Formula, Symmetry, Theory, Result
Sc6MoAs2, P-62m, r²SCAN, "abs. cross section per particle volume (small sphere in water, 400–700 nm) 16 μm²/μm³; abs. cross section per particle volume (small sphere in water, 700–1350 nm) 4.3 μm²/μm³"
AuSbSe, Pmn21, r2SCAN+rVV10, resistivity–mean free path product along the worst axis 51.9 ×10⁻¹⁶ Ω m²
MgZnCd2STe3, Pm, HSE06, V/N 30.5 Å³/atom
La8CuSn2, C2/m, r²SCAN, total DOS at the Fermi energy calculated with SOC 0.96 per eV per atom
V4Mo2Cr3, P-3m1, r²SCAN, 3d-projected local density of states at the Fermi level per eV per vanadium atom 0.72; 4d-projected local density of states at the Fermi level per eV per molybdenum atom 0.41; 3d-projected local density of states at the Fermi level per eV per chromium atom 0.63
La2ZnGa7, P-4m2, r²SCAN, bandwidth of hyperbolic dispersion 0.00 eV; mean imaginary dielectric constant ε₂ due to interband transitions at wavelengths of 800 to 2500 nm 47
Ti4MoN4, I4/m, r²SCAN, resistivity–mean free path product along the worst axis 33.6 ×10⁻¹⁶ Ω m²
LaMn2CmO6, Pmc21, r2SCAN+U, V/N 12.2 Å³/atom
Ti2V2Ga3, Cmmm, r²SCAN, μ0M 0.023 T; spin polarisation P(EF) 2 %
α-Pt2Si(112)/tetragonal Pd4Se(100), -, r2SCAN+rVV10, work of separation (WoS) 3.48 J/m²; closest atomic contact across the interface 2.27 angstrom
RhTe6Br3, R-3c, r2SCAN shifted to the HSE06 gap + SOC, calculated absorption threshold measured from the band-gap energy 0.29 eV; direct-transition absorption onset at α = 10 × 10⁴ cm⁻¹ 1.97 eV; 589 nm absorption coefficient due to k-conserving transitions 17 per μm; ideal solar cell efficiency for a 0.5 μm thick absorber with direct absorption only 24.1 %
Rb2PbNiBr6, Fm-3m, HSE06, calculated lowest direct bandgap 2.81 eV; calculated band gap with SOC 2.53 eV